| Crystal | Space group | System | Theory | Remark | Result |
|---|---|---|---|---|---|
| Bi$_2$MoO$_6$ | C2, no. 5 | - | r2SCAN+D4 | - | exfoliation energy 43.4 meV/Å²; exfoliation energy without the dispersion term 28.9 meV/Å² |
| Rh5CuAl6 | Immm | - | DFT-r2SCAN | - | electrons per atom (filled shells, Rh 4d) 8.5; band centre from the Fermi level (filled shells, Rh 4d) -3.39 eV; electrons per atom (filled shells, Cu 3d) 9.7; band centre from the Fermi level (filled shells, Cu 3d) -4.00 eV; electrons per atom (filled shells, Al 3p) 2.1; band centre from the Fermi level (filled shells, Al 3p) -4.63 eV |
| C$_{19}$H$_{14}$FN$_3$O$_3$ | P$\bar{1}$, no. 2 | - | r2SCAN+rVV10 | - | mean electron mass 6.80 m_e |
| TiOS | P2$_1$/m, no. 11 | - | r2SCAN+rVV10 | - | field gradient Vzz (Ti) -3.36 ×10²¹ V/m²; field gradient's asymmetry (Ti) 0.87; quadrupole coupling size (Ti) 20.1 MHz; highest NQR line (Ti) 3.95 MHz; field gradient Vzz (O) 1.17 ×10²¹ V/m²; field gradient's asymmetry (O) 0.05 |
| La$_4$SnTe$_3$ | I4/mmm, no. 139 | - | r2SCAN+rVV10 | - | resistivity times mean free path along worst axis 27.1 ×10⁻¹⁶ Ω m² |
| V$_4$CrMn$_3$ | P4/mmm, no. 123 | - | DFT-r2SCAN | - | net moment 0.13 μB/atom |
| FeRh6Pt | P-6m2 | - | DFT-r2SCAN | - | states at the Fermi level 1.09 per eV per atom |
| scandium aluminate | P6$_3$cm, no. 185 | temperature: 300 | DFT-r2SCAN | - | lattice thermal conductivity in its best direction at 300 K by the Boltzmann equation in r2SCAN 17.99 W/(m K); mean lattice thermal conductivity with one isotope of each element at 300 K by the Boltzmann equation in r2SCAN 17.66 W/(m K); share of the heat-carrying phonons' scattering that is by four-phonon collisions at 300 K by the Boltzmann equation in r2SCAN 4.0 %; free path beyond which half of the heat is carried at 300 K by the Boltzmann equation in r2SCAN 64.5 nm; lattice thermal conductivity along a at 300 K by the Boltzmann equation in r2SCAN 17.17 W/(m K); lattice thermal conductivity along b at 300 K by the Boltzmann equation in r2SCAN 17.17 W/(m K) |
| Bi$_3$SiO$_7$ | P6$_3$, no. 173 | - | DFT-r2SCAN | - | net spin moment (with spin-orbit coupling) 0.99 μB per formula unit |
| La$_2$YSn$_7$ | Cmmm, no. 65 | - | DFT-r2SCAN | - | absorption of a small sphere in water (400 to 700 nm) 13 μm²/μm³; absorption of a small sphere in water (700 to 1350 nm) 3.8 μm²/μm³ |
| P$\bar{6}$m2 NbN (10$\bar{1}$0)/R$\bar{3}$m RbNdSe$_2$ (10$\bar{1}$4) interface | - | - | r2SCAN+rVV10 | this method failed a lab check: work of separation | work of separation 0.465 J/m² |
| Ba3(AsO4)2 | R-3m | interstitial O | DD-RSH-CAM | - | transition level above valence band (+2/+1) 1.97 eV; transition level below conduction band (+2/+1) 6.34 eV; transition level above valence band (+1/0) 2.79 eV; transition level below conduction band (+1/0) 5.52 eV; transition level above valence band (0/-1) 4.50 eV; transition level below conduction band (0/-1) 3.81 eV |
| MgIBr | P2$_1$/m, no. 11 | - | r2SCAN+rVV10 | - | energy above hull 13 meV/atom; cohesive energy 3.04 eV/atom; density 4.13 g/cm³; formation energy with spin-orbit coupling -1.442 eV/atom |
| Cu$_3$SF$_2$ | Imm2, no. 44 | - | DFT-r2SCAN | - | daylight through a 10 nm film 66 %; width of hyperbolic range 0.85 eV; mean interband ε2 from 800 to 2500 nm 4.4 |
| La2CoHfO6 | P21/c | at 600 K | r2SCAN+U | - | frequency below which heat is carried in 100 nm grains (50%) 59 cm-1; frequency below which heat is carried in 100 nm grains (90%) 227 cm-1 |
| Rh$_3$ZnAl$_2$ | P4/mmm, no. 123 | - | DFT-r2SCAN | - | energy of formation -0.98 eV/atom |
| In$_7$GaP$_8$ | F$\bar{4}$3m, no. 216 | - | HSE06 + SOC | - | undoped Seebeck coefficient with scattering by density of states (900 K) -768 μV/K |
| Na$_5$IO$_4$Cl$_2$ | Amm2, no. 38 | - | DFT-r2SCAN | - | mean electron mass 3.40 m_e |
| C14H10CdN6Zn | Cccm | - | r2SCAN+rVV10 | - | mean electron mass 7.70 m_e |
| BaGa$_2$Se$_4$ | Cccm, no. 66 | under biaxial strain of +2.25% in the (010) plane | DFT-r2SCAN | - | hole mass (harmonic mean over directions) 0.631 m_e; energy relative to the unstrained cell 5.800 meV/atom; mean in-plane stress, positive in tension 1.405 GPa |
| Ti2Ge5C7 | R3m | +2.4% biaxial strain in the (0001) plane, other dimensions held | r2SCAN+D3(BJ)-ATM | - | energy relative to the unstrained cell 19.35 meV/atom; mean in-plane stress, positive in tension 9.997 GPa |
| Ga$_5$P$_3$As$_2$ | C2, no. 5 | under biaxial strain of -3% in the (010) plane | DFT-PBEsol | - | volume 20.3 Å³/atom |
| Fe$_3$Ni | Cmmm, no. 65 | - | DFT-r2SCAN | - | energy of formation -0.03 eV/atom |
| La$_2$Pt$_4$Ga$_3$Ge | P$\bar{4}$m2, no. 115 | - | DFT-r2SCAN | - | absorption of a small sphere in water (400 to 700 nm) 23 μm²/μm³; absorption of a small sphere in water (700 to 1350 nm) 5.2 μm²/μm³ |